Simulation summary

[r2SCAN+rVV10] NiV2Se4 (P-3m1, no. 164): total magnetic moment per formula unit = 0.00 μB
[DFT-r2SCAN] RbCrF5 (P1): total magnetic moment per formula unit = 0.00 μB
[DFT-r2SCAN] LaCoGe (P4/nmm, no. 129) (remark: other calculations of this phase find no net moment): total magnetic moment per formula unit = 1.41 μB
[PBE+D3] NaFeO2 (Pna21) (remark: in its own antiferromagnetic order): total magnetic moment per formula unit = 0.00 μB
[DFT-r2SCAN] Pb2Sn3Te5 (R-3m, no. 166): total magnetic moment per formula unit = 0.00 μB
[r2SCAN+rVV10] PbCdIn2Te4 (P4/mmm, no. 123): total magnetic moment per formula unit = 0.00 μB
[DFT-r2SCAN] α-sodium amide: total magnetic moment per formula unit = 0.00 μB
[DFT-r2SCAN] Ir2MnAl (R-3m): total magnetic moment per formula unit = 0.00 μB
[PBE+D3(BJ)] TiReSSe3 (P3m1): total magnetic moment per formula unit = 0.28 μB
[DFT-r2SCAN] TiVSi4 (P6422): total magnetic moment per formula unit = 0.00 μB
[DFT-r2SCAN] TlBiO2 (P2/c): total magnetic moment per formula unit = 0.00 μB
[DFT-PBE] CoV2O6 (C2/m): total magnetic moment per formula unit = 3.00 μB
[DFT-r2SCAN] Rb2K4CdP2Te (P4/mmm, no. 123): total magnetic moment per formula unit = 0.00 μB
[DFT-PBEsol] Fe2Pt (I41/amd, no. 141): total magnetic moment per formula unit = 5.74 μB
[DFT-r2SCAN] Gd4Pd9Sn3 (Pm-3m, no. 221) (remark: the magnetic order is undecided): total magnetic moment per formula unit = 14.62 μB
[DFT-PBEsol] NaPb7S8 (Fm-3m, no. 225): total magnetic moment per formula unit = 0.00 μB